Simulation summary

Sc3SiB5 in #63 was studied in r²SCAN, where its cell volume V (36 atoms) equals 397.1 Å³ and its volume per atom equals 11.03 Å³.